According to revPBE, L12 Mn3Ir has a cell volume (4 atoms) of 51.40 Å³ and a volume per atom of 12.85 Å³.